1. monoclinic InGaAs2 in Cm: PBE+D3 unit cell volume 415.9 Å³, number of formula units Z 4, volume per atom 25.99 Å³
2. tetragonal ordered Cd0.5Zn0.5O in P-4m2: PET-MAD-S 1.6 (machine-learned potential) unit-cell volume 55.31 Å³, number of atoms in the cell 4
3. rock-salt TiN in Fm-3m: r2SCAN meta-GGA cell volume (8 atoms) 76.22 Å³
4. monoclinic RbCO2N5 in Cc: r2SCAN meta-GGA volume of the conventional unit cell 545.4 Å³, number of formula units Z 4
5. Ta2WVS8 in Pmm2: rVV10 unit cell volume 231.5 Å³, number of formula units Z 1
6. K2ThSb2 in P-3m1: MS1 unit cell volume 193.2 Å³, number of atoms in the cell 5
7. rhombohedral Pb2SSe in R-3m: DFT-LDA conventional cell volume (hexagonal axes) 309.1 Å³, number of formula units Z 3, volume per atom 25.76 Å³
8. AgInSiTe4 in I-4: r2SCAN meta-GGA unit-cell volume 455.6 Å³, number of atoms in the cell 14
9. orthorhombic ordered Sn0.5Si0.5O2 in C222_1: DFT (PBEsol) conventional cell volume 389.9 Å³, number of atoms in the cell 24, volume per atom 16.25 Å³
10. K4Si23 clathrate: optB86b-vdW volume of the conventional unit cell 1094 Å³, number of atoms in the cell 54
11. Sc2Ge2Te5 in P-3m1: DFT-LDA unit cell volume 241.3 Å³, number of formula units Z 1
12. cubic SrFeGa3 in Pm-3m: r2SCAN meta-GGA volume of the unit cell 100.9 Å³, number of formula units Z 1
13. cubic carbon dioxide in Pa-3: r2SCAN meta-GGA conventional cell volume (Z = 4) 173.5 Å³, volume per atom 14.46 Å³
14. trigonal RbAg3O2 in P-3m1: revPBE unit cell volume (Z = 1) 168.8 Å³
15. CsCl-type LaIn in Pm-3m: HSEsol+SOC cell volume V 59.59 Å³, number of atoms in the cell 2
16. B2 RhGa: MACE-MPA-0 (a learned potential that was trained on PBE), at its own relaxed structure and not DFT's cell volume (Z = 1) 27.94 Å³
17. B2 cobalt aluminide: DFT (PBEsol) cell volume (2 atoms) 22.49 Å³
18. orthorhombic Zn6CN2Te in Pmn2_1: PET-MAD-S 1.6 (machine-learned potential) volume of the conventional unit cell (Z = 2) 366.6 Å³
19. orthorhombic Si7C in Amm2: HISS conventional cell volume (16 atoms) 275.0 Å³
20. rhombohedral Sr2OsBiO6 in R-3: r2SCAN meta-GGA volume of the conventional unit cell (hexagonal axes, Z = 3) 437.0 Å³
21. tetragonal MoIrCo6 in P4/mmm: DFT (PBEsol) unit cell volume 89.32 Å³, number of atoms in the cell 8
22. CuSnSb in F-43m: DFT (PBEsol) unit cell volume 269.8 Å³, number of atoms in the cell 12
23. orthorhombic Fe3GaO4F4 in Pmc2_1: r2SCAN+U volume of the unit cell (24 atoms) 285.6 Å³
24. orthorhombic BaZn2O3 in Cmc2_1: r2SCAN+rVV10 conventional cell volume (Z = 4) 352.8 Å³